## AgZn2InTe4 (space group I-42m)
r2SCAN+rVV10 results
unit cell volume: 492.0 Å³
number of atoms in the cell: 16